{"formula": "Bi₂IrBa₆", "sg": "P2₁/c", "xc": "r²SCAN+rVV10", "Ba 5p electron count per atom (filled states)": 6.0, "occupied Ba 5p band centre relative to EF [eV]": -14.32, "Ir 5d electron count per atom (filled states)": 8.9, "occupied Ir 5d band centre relative to EF [eV]": -2.19, "Bi 6s electron count per atom (filled states)": 1.9, "occupied Bi 6s band centre relative to EF [eV]": -10.34}
{"formula": "CuMgP", "sg": "P4/nmm", "xc": "r2SCAN", "ΔHf [eV/atom]": -0.49}
{"formula": "GaPt₂Sc", "sg": "I4/mmm", "xc": "r2SCAN", "mean Bader atomic volume of scandium [Å^3]": 9.4, "mean Bader atomic volume of platinum [Å^3]": 20.4, "mean Bader atomic volume of gallium [Å^3]": 13.0}
{"formula": "Rh₅Ba₂B₄", "sg": "Fmmm", "xc": "r2SCAN", "shear modulus μ [GPa]": 76.7, "Young's modulus (Y) [GPa]": 196, "Poisson ratio": 0.28, "theoretical density [g cm⁻³]": 8.35, "bulk modulus [GPa]": 146, "universal anisotropy index A^U": 0.29}
{"formula": "wurtzite CdS", "lab value": "bulk modulus 62 GPa", "xc": "r²SCAN+rVV10", "bulk modulus B [GPa]": 63}
{"formula": "InZrLu₂", "sg": "P4/mmm", "xc": "r2SCAN", "density of states within about 0.2 eV of the Fermi energy [states/eV per atom]": 0.819, "average Fermi velocity [10⁵ m/s]": 3.806}
{"formula": "Ba5PtSe4", "sg": "I4/mmm", "case": "at 300 K", "xc": "r²SCAN+rVV10", "lattice thermal conductivity (kL) [W/(m K)]": 4.0, "lattice thermal conductivity without isotope scattering [W/(m K)]": 4.0, "κph with boundary scattering for 100 nm grains [W/(m K)]": 2.9, "lattice thermal diffusivity [mm²/s]": 3.5, "constant-volume heat capacity [MJ/(m³ K)]": 1.15, "heat-capacity-weighted phonon–phonon linewidth in per cent of frequency": 1.2}
{"formula": "TaSbO₅", "sg": "P1̄", "xc": "r2SCAN", "theoretical density [g cm⁻³]": 7.68, "decomposition energy ΔEd (compound minus competing phases) [meV atom⁻¹]": -25, "crystal binding energy relative to isolated atoms [eV/atom]": 5.77}
{"formula": "Pd5HgSe", "sg": "P4/mmm", "case": "neutral Hg vacancy, 28-atom cell", "xc": "r²SCAN+SOC", "density of states within about 0.4 eV of the Fermi energy [states/eV per atom]": 0.442}
{"formula": "Rh₂Sc₃Y₂", "sg": "C2/m", "xc": "r2SCAN", "plasma frequency ωp [eV]": 2.39, "root-mean-square Fermi velocity [×10⁵ m/s]": 2.30, "ρ0λ product [×10⁻¹⁶ Ω m²]": 21.3, "lowest plasma frequency ωp [eV]": 2.03, "maximum plasma frequency [eV]": 2.68, "resistivity–mean free path product along the best axis [×10⁻¹⁶ Ω m²]": 17.3}
{"formula": "ZrPt3Al2", "sg": "P63/mmc", "case": "(10-10) surface, ending in half a plane of ZrPt over PtAl", "xc": "r2SCAN", "vacuum work function [eV]": 3.97}
{"formula": "C₄H₁₂Cu₃Mo₂N₂O₁₀", "sg": "P1̄", "xc": "r²SCAN+U+rVV10 shifted to the HSE06 gap", "static index of refraction (electronic only)": 1.92, "high-frequency dielectric constant ε∞": 3.68, "n(589 nm)": 1.96, "long-wavelength refractive-index anisotropy": 0.069, "optical anisotropy Δn (589 nm)": 0.088, "νd": 26}
{"formula": "Al₄PdLa₂Ge₂", "sg": "I4/mmm", "xc": "r2SCAN", "closest Pd–Al contact distance [Å]": 2.56, "closest Al–Ge contact distance [Å]": 2.80, "closest La–Ge contact distance [Å]": 3.12}
{"formula": "InMgY₃", "sg": "Cmcm", "xc": "r2SCAN", "magnesium electric field gradient (Vzz) [×10²¹ V/m²]": -0.42, "asymmetry parameter of the electric field gradient at Mg": 0.06, "Mg quadrupolar coupling magnitude [MHz]": 2.00, "highest-frequency Mg NQR line [MHz]": 0.599, "indium electric field gradient (Vzz) [×10²¹ V/m²]": -0.18, "asymmetry parameter of the electric field gradient at In": 0.79}
{"formula": "PtPdSr₅", "sg": "P2₁/m", "xc": "r2SCAN", "density of states at the Fermi level with spin-orbit coupling [per eV per atom]": 0.53}
{"formula": "InS", "sg": "P6₃/mmc", "xc": "HSE06 + spin-orbit coupling", "Seebeck coefficient at zero doping and T = 900 K [μV/K]": -420}
{"formula": "Fe₂BaO₄", "sg": "Cmc2₁", "xc": "r²SCAN+U", "ΔHf [eV/atom]": -2.17}
{"formula": "NiAg₂GeSe₄", "sg": "I4̄", "case": "ferromagnetic (001) planes stacked antiferromagnetically", "xc": "PBEsol", "net magnetization [Bohr magnetons per atom]": 0.00}
{"formula": "CuIrLa₂", "sg": "P2₁/m", "xc": "r2SCAN", "La 5d electron count per atom (filled states)": 2.2, "occupied La 5d band centre relative to EF [eV]": -2.27, "La 4f electron count per atom (filled states)": 0.2, "occupied La 4f band centre relative to EF [eV]": -2.01, "Ir 5d electron count per atom (filled states)": 8.1, "occupied Ir 5d band centre relative to EF [eV]": -2.48}
{"formula": "Cu3Mg2SbO6", "sg": "R-3c", "case": "neutral Mg vacancy, Mg-rich", "xc": "r2SCAN", "unrelaxed defect formation energy [eV]": 7.56, "net magnetic moment change Δμ [μ_B]": 2}
{"formula": "CaNa₆Br₈", "sg": "Fm3̄m", "xc": "r²SCAN+rVV10", "sodium electric field gradient (Vzz) [×10²¹ V/m²]": 0.025, "asymmetry parameter of the electric field gradient at Na": 0.26, "Na quadrupolar coupling magnitude [MHz]": 0.063, "highest-frequency Na NQR line [MHz]": 0.032, "calcium electric field gradient (Vzz) [×10²¹ V/m²]": 0.00}
{"formula": "Rb3La3PuSe8", "sg": "R-3m", "xc": "r²SCAN+rVV10", "La quadrupolar coupling magnitude [MHz]": 30.3, "highest-frequency La NQR line [MHz]": 6.45}
{"formula": "ordered CuAl₀.₅Ga₀.₅Te₂", "sg": "Pc", "case": "periodic 2/2 multilayer", "xc": "r2SCAN", "CBM effective mass [mₑ]": 0.12}
{"formula": "Pt₂ZrY", "sg": "P2₁/m", "xc": "r2SCAN", "bare intraband plasma frequency ħω_p [eV]": 3.49, "minimum unscreened plasma energy over polarizations [eV]": 3.24, "position of the lowest plasmon resonance [eV]": 12.68, "solar absorptance of an opaque sample [%]": 43, "VLT (10 nm film) [%]": 31, "spectral width of the hyperbolic regime [eV]": 0.00}